Within r²SCAN+rVV10, MnBe2P2 (P-3m1) is found to have a volume of the conventional unit cell of 69.20 Å³ and a number of formula units Z of 1.
Within r²SCAN+rVV10, the titanium manganese nickel silicide Ti2MnNiSi2 (No. 11) is found to have a volume of the conventional unit cell of 160.8 Å³, a number of atoms in the cell of 12 and a volume per atom of 13.40 Å³.
Within DFT-r2SCAN, the manganese iron tantalum oxide Mn2FeTaO6 (No. 146) is found to have a volume of the conventional unit cell (hexagonal axes) of 331.5 Å³, a number of atoms in the cell of 30 and a volume per atom of 11.05 Å³.
Within DFT-PBEsol, ZnLuAsO (No. 166) is found to have a volume of the conventional unit cell (hexagonal axes) of 392.9 Å³, a number of formula units Z of 6 and a volume per atom of 16.37 Å³.
carbon dioxide-III (No. 64) was studied in optB86b-vdW, where its volume of the conventional unit cell (12 atoms) equals 174.8 Å³.
Within LAK, MgNbPd6 intermetallic (No. 123) is found to have a volume of the conventional unit cell of 130.5 Å³ and a number of atoms in the cell of 8.
Cu3O4 (No. 2) was studied in r²SCAN+U+rVV10, where its volume of the conventional unit cell (Z = 1) equals 67.69 Å³ and its volume per atom equals 9.670 Å³.
Within DFT-r2SCAN, RbZnIn2P3 (P42/mmc) is found to have a volume of the conventional unit cell of 365.0 Å³, a number of formula units Z of 2 and a volume per atom of 26.07 Å³.
AuSbAs (No. 156) was studied in DFT-r2SCAN, where its volume of the conventional unit cell equals 66.07 Å³ and its number of formula units Z equals 1.
Within optB86b-vdW, LaTiSi (P4/nmm) is found to have a volume of the conventional unit cell (6 atoms) of 133.0 Å³ and a volume per atom of 22.16 Å³.
Within DFT (LDA), MgAg2In intermetallic (No. 225) is found to have a volume of the conventional unit cell of 280.6 Å³ and a number of atoms in the cell of 16.
Sm2CN2O2 (No. 164) was studied in DFT-r2SCAN, where its volume of the conventional unit cell equals 104.6 Å³ and its number of atoms in the cell equals 7.
beta-silver(I) iodide (No. 186) was studied in DFT-PBEsol, where its volume of the conventional unit cell equals 134.0 Å³ and its number of formula units Z equals 2.
Within DFT-PBEsol, the molybdenum aluminum nitride MoAlN2 (No. 156) is found to have a volume of the conventional unit cell (Z = 1) of 44.18 Å³.
the strontium yttrium selenide SrY2Se4 (No. 10) was studied in DFT-PBEsol, where its volume of the conventional unit cell (Z = 1) equals 204.7 Å³.
the magnesium zinc telluride MgZnTe2 (No. 160) was studied in DFT-PBEsol, where its volume of the conventional unit cell (hexagonal axes) equals 367.3 Å³ and its number of formula units Z equals 3.
R8 Ge (R-3) was studied in GFN1-xTB (tight binding), where its volume of the conventional unit cell (hexagonal axes) equals 538.2 Å³, its number of atoms in the cell equals 24 and its volume per atom equals 22.43 Å³.
Sc3PdPt2Sn3 (P-62m) was studied in DFT-PBEsol, where its volume of the conventional unit cell equals 170.8 Å³ and its number of atoms in the cell equals 9.
TcMnAl2 intermetallic (No. 225) was studied in DFT-PBE, where its volume of the conventional unit cell equals 221.9 Å³ and its number of atoms in the cell equals 16.
Within DFT-PBE, CsCl-type RuSi (Pm-3m) is found to have a volume of the conventional unit cell (Z = 1) of 25.42 Å³.
Within DFT-PBEsol, Pb2SSe (P4/nmm) is found to have a volume of the conventional unit cell of 216.2 Å³, a number of atoms in the cell of 8 and a volume per atom of 27.03 Å³.
NaGa2 intermetallic (No. 139) was studied in DFT-r2SCAN, where its volume of the conventional unit cell equals 117.1 Å³ and its number of atoms in the cell equals 6.
Ga2GeTe4 (No. 11) was studied in r²SCAN+rVV10, where its volume of the conventional unit cell equals 851.2 Å³ and its number of formula units Z equals 4.
Within DFT-r2SCAN, MgCdGe2As4 (I-4) is found to have a volume of the conventional unit cell of 398.7 Å³, a number of formula units Z of 2 and a volume per atom of 24.92 Å³.